First-principles data

CsZr$_2$(AsO$_4$)$_3$ (R-3c) was studied in r²SCAN, where its mean Bader atomic volume of cesium equals 36.2 Å³, its mean Bader atomic volume of zirconium equals 10.1 Å³, its mean Bader atomic volume of arsenic equals 7.6 Å³ and its mean Bader atomic volume of oxygen equals 17.4 Å³. Within r2SCAN+rVV10, C$_{12}$H$_{12}$Cl$_2$N$_2$Zn (P2$_1$/m) is found to have an E_above_hull of 150 meV atom⁻¹, an atomization energy per atom of 4.84 eV atom⁻¹ and a ρ of 1.71 g/cc. Within r2SCAN+rVV10, TcCl3 (C2/m) (at 300 K) is found to have a median v$_g$ of heat-carrying phonons along the direction of lowest κ of 1.4 km s⁻¹ and a median relaxation time of heat-carrying phonons along the lowest-κ direction of 32 ps. rhombohedral GeSb$_2$Te$_4$ (0001) on a matlockite-type CaHBr (001) substrate was studied in r2SCAN+rVV10, where its work of separation equals 0.219 J m⁻², its minimum interfacial distance equals 3.81 Å and its potential step due to the interface dipole equals 0.0435 eV. Within PBEsol, AuAgS$_4$ (P2/c) is found to have a computed lowest direct band-gap energy E$_{dir}$ of 0.756 eV. Within LDA, ScInNb$_2$S$_8$ (P2) is found to have a computed energy gap of 0.00 eV. Within r²SCAN, PuHfH4 (P4/mmm) is found to have a magnitude of the Pu spin magnetic moment with spin-orbit coupling of 4.16 μ_B. Na$_2$BeSnP$_2$ (P3m1) was studied in SevenNet-l3i5 (machine-learned potential), where its lowest zone-centre optic mode frequency (negative when imaginary) equals 47.61 cm-1. Within r²SCAN, CsK$_3$Ag$_2$As$_2$ (Pm) is found to have an average distance d$_{avg}$ from Cs to the 15 nearest atoms of 3.820 Å and an average distance d$_{avg}$ from K to the 15 nearest atoms of 3.818 Å. Within DD-RSH-CAM, a missing O atom (V$_{O}$) in double perovskite Sr$_2$YSbO$_6$ (crystallographic site 4e, x/a = 0.19, y/b = 0.02, z/c = 0.27) (remark: further charges may be stable) is found to have a trap level E$_t$ − E$_v$ (2+/1+) of 3.97 eV, a trap depth E$_c$ − E$_t$ (2+/1+) of 3.35 eV, a trap level E$_t$ − E$_v$ (1+/0) of 4.05 eV and a trap depth E$_c$ − E$_t$ (1+/0) of 3.28 eV. SrAg2Ga2 (I4/mmm) was studied in r²SCAN, where its σ$_{abs}$/V for a small spherical nanoparticle in water at λ = 400–700 nm equals 26 μm²/μm³ and its σ$_{abs}$/V for a small spherical nanoparticle in water at λ = 700–1350 nm equals 3.0 μm²/μm³. Cs$_2$Ni(O$_2$)$_2$ (Immm) was studied in r2SCAN+U, where its computed smallest valence-to-conduction band separation at the same k-point equals 2.26 eV. RhIr2 (P4/mmm) was studied in r²SCAN, where its CIELAB lightness equals 91, its CIELAB a* equals 0.00, its color parameter b* equals 0.00 and its chroma (C*$_{ab}$) equals 1. Within r2SCAN+rVV10, stannite-type Cu$_2$CdSnTe$_4$ (101) on a tetragonal Zr$_3$GeO$_8$ (101) substrate is found to have a work of separation of 0.786 J m⁻², a minimum interfacial distance of 2.18 Å and a potential step due to the interface dipole of 1.42 eV. Within r²SCAN, Sr$_2$PtAgZn$_6$ (C2/m) is found to have a DOS at the Fermi level (SOC included) of 0.48 per eV per atom. Within r²SCAN, tricopper silicide (Cu$_3$Si) (I4/mmm) is found to have a d$_{NN}$(Cu–Cu) of 2.54 Å and a Cu–Si nearest-neighbor distance of 2.54 Å. A Bi antisite on the Cs site (Bi$_{Cs}$) in Cs$_5$BiMo$_4$O$_{16}$ (C2/c) (crystallographic site 4e, x/a = 0, y/b = 0.06, z/c = 0.25) was studied in r2SCAN with HSE06 band edges (remark: further charges may be stable), where its number of unpaired spins in charge state +4 equals 0.00, its number of unpaired spins in charge state +2 equals 0.00, its number of unpaired spins in charge state +1 equals 1 and its number of unpaired spins in charge state 0 equals 0.00. Within r²SCAN, Y2PtZn2 (C2/m) is found to have a Pt–Zn nearest-neighbor distance of 2.56 Å, a d$_{NN}$(Zn–Zn) of 2.60 Å and an Y–Pt nearest-neighbor distance of 2.94 Å. Within r2SCAN+U, Na$_2$Fe(CO$_3$)(PO$_4$) (P2$_1$/m) is found to have an E_above_hull of 3 meV atom⁻¹ and a ρ of 2.84 g/cc. Within rVV10, Pt2S3Te (P3m1) (remark: without LO-TO splitting) is found to have a highest phonon wavenumber at q = 0 (without LO–TO splitting) of 304 cm-1. A Ba antisite on the Sr site (Ba$_{Sr}$) in BaSr$_2$O$_3$ (P-3m1) (defect formation energy minimized over growth conditions) was studied in r2SCAN with HSE06 band edges (remark: further charges may be stable), where its formation energy in the 0 charge state with the Fermi level at the valence band maximum equals 0.32 eV. Eu2PdZn (Pmc21) was studied in r²SCAN, where its mean Bader atomic volume of europium equals 23.9 Å³, its mean Bader atomic volume of palladium equals 31.2 Å³ and its mean Bader atomic volume of zinc equals 26.2 Å³. melt-quenched amorphous Al$_{0.73}$Mg$_{0.27}$O$_{1.365}$ was studied in r2SCAN+rVV10 (remark: a learned potential made the glass), where its mass density equals 3.004 g/cc, its Young's modulus E equals 139.304 GPa, its mean cation coordination number equals 4.486, its mean bond length ⟨d⟩ equals 1.857 Å and its ΔE$_f$ equals -3.157 eV atom⁻¹. Within r²SCAN, Sc2HfZr (R3m) is found to have a mean Bader atomic volume of scandium of 15.2 Å³, a mean Bader atomic volume of hafnium of 32.3 Å³ and a mean Bader atomic volume of zirconium of 31.7 Å³. Cu$_6$Al$_7$GeO$_{15}$(OH) (Pm) was studied in r2SCAN+U+rVV10, where its sliding energy barrier equals 2.32 meV/Å^2 and its interlayer slip barrier (harder-to-shear interface if there are two) equals 2.32 meV/Å^2. Na$_4$La$_3$CeS$_8$ (R-3m) was studied in r2SCAN+rVV10, where its Na RMS displacement per axis at 0 K equals 0.074 Å, its La RMS displacement per axis at 0 K equals 0.037 Å, its Ce RMS displacement per axis at 0 K equals 0.037 Å and its S RMS displacement per axis at 0 K equals 0.054 Å. Ca2MgS3 (P-3m1) was studied in r²SCAN (remark: without LO-TO splitting), where its highest phonon wavenumber at q = 0 (without LO–TO splitting) equals 348 cm-1. Within HSE12s, cobalt pyrovanadate (Co$_2$V$_2$O$_7$) (C2/c) is found to have a computed energy gap of 3.48 eV. Rb$_3$TeF$_8$ (I-42m) was studied in r²SCAN, where its electron mass m* in the basal (ab) plane equals 12 mₑ and its electron effective mass along [001] equals 5.0 mₑ. CaIrSn (P4/nmm) (+1.5% isotropic strain within the (001) plane) was studied in optB86b-vdW, where its computed energy gap equals 0.00 eV. ScAuO$_2$ (R-3m) (+3% (0001) biaxial strain, out-of-plane dimension fixed) was studied in r²SCAN, where its E(ε) − E(0) equals 20.19 meV atom⁻¹ and its average in-plane stress (tensile positive) equals 7.594 GPa. Within r²SCAN, Fe$_3$Pd$_{12}$Pt (P4/mmm) is found to have a formation enthalpy of -0.13 eV atom⁻¹.